Calculated properties

Within PBEsol, rhombohedral IrLa<sub>2</sub>CaO<sub>6</sub> (R-3, no. 148) is found to have a total magnetization per formula unit of 1.00 Bohr magnetons.
Within r2SCAN, trigonal VMg<sub>2</sub>O<sub>3</sub> (P-3m1, no. 164) is found to have a total magnetization per formula unit of 0.00 Bohr magnetons.
Within HSE06, monoclinic AlPd<sub>3</sub>PtCo<sub>3</sub> (C2/c, no. 15) (remark: another spin order may be lower) is found to have a total magnetization per formula unit of 6.75 Bohr magnetons.
orthorhombic Cu<sub>2</sub>Ba<sub>3</sub>O<sub>5</sub> (Immm, no. 71) was studied in r2SCAN, where its total magnetization per formula unit equals 0.00 Bohr magnetons.
rhombohedral Fe<sub>5</sub>Mn<sub>3</sub> (R32, no. 155) was studied in r2SCAN+rVV10 (remark: another spin order may be lower), where its total magnetization per formula unit equals 24.33 Bohr magnetons.
Within r2SCAN, inverse spinel CuGa2O4 (Imma) is found to have a total magnetization per formula unit of 0.00 Bohr magnetons.
orthorhombic Pd<sub>3</sub>P (Pnma, no. 62) was studied in r2SCAN, where its total magnetization per formula unit equals 0.00 Bohr magnetons.
Within r2SCAN, tetragonal PdSr<sub>2</sub>Se (I4<sub>1</sub>/amd, no. 141) is found to have a total magnetization per formula unit of 0.00 Bohr magnetons.
Within r2SCAN+rVV10, NaLa2IrO6 (P21/c) is found to have a total magnetization per formula unit of 0.00 Bohr magnetons.
Within optB86b-vdW, CsNbB2O6 (Cm) is found to have a total magnetization per formula unit of 0.00 Bohr magnetons.
Within r2SCAN, monoclinic WZrBaN<sub>4</sub> (C2/m, no. 12) is found to have a total magnetization per formula unit of 0.00 Bohr magnetons.
Na2CoAlO4 (P2/m) was studied in r2SCAN, where its total magnetization per formula unit equals 0.00 Bohr magnetons.
orthorhombic MoY<sub>3</sub>N<sub>5</sub> (Pnma, no. 62) was studied in HSE06, where its total magnetization per formula unit equals 0.00 Bohr magnetons.
Within HSE06, Rb3KNb4(PO4)8 (P-1) is found to have a total magnetization per formula unit of 0.00 Bohr magnetons.
Within r2SCAN+rVV10, tetragonal TaSn<sub>2</sub>YN<sub>4</sub> (I-42m, no. 121) is found to have a total magnetization per formula unit of 0.00 Bohr magnetons.
B2 HfRu (Pm-3m) was studied in r2SCAN+rVV10, where its total magnetization per formula unit equals 0.00 Bohr magnetons.
trigonal RuSF (P3m1, no. 156) was studied in LDA, where its total magnetization per formula unit equals 0.35 Bohr magnetons.
tetragonal In<sub>2</sub>Ni<sub>2</sub>Co<sub>2</sub>CdMg (P-4m2, no. 115) was studied in MS-PBEl (remark: another spin order may be lower), where its total magnetization per formula unit equals 2.74 Bohr magnetons.
monoclinic CdNa<sub>2</sub>O<sub>2</sub> (C2, no. 5) was studied in HSE06, where its total magnetization per formula unit equals 0.00 Bohr magnetons.
Within revTPSS, tetragonal RuHfSr<sub>2</sub>O<sub>6</sub> (I4/m, no. 87) is found to have a total magnetization per formula unit of 2.00 Bohr magnetons.
Within PBEsol, tetragonal In<sub>3</sub>Ag<sub>3</sub>Mg<sub>8</sub> (P4/mmm, no. 123) is found to have a total magnetization per formula unit of 0.00 Bohr magnetons.
orthorhombic SnO<sub>5</sub>S (P2<sub>1</sub>2<sub>1</sub>2<sub>1</sub>, no. 19) was studied in HSE06, where its total magnetization per formula unit equals 0.00 Bohr magnetons.
Within RPBE, rutile manganese(II) fluoride (remark: in its own antiferromagnetic order) is found to have a total magnetization per formula unit of 0.00 Bohr magnetons.
Within r2SCAN, monoclinic ZrHf<sub>3</sub>O<sub>8</sub> (C2/c, no. 15) is found to have a total magnetization per formula unit of 0.00 Bohr magnetons.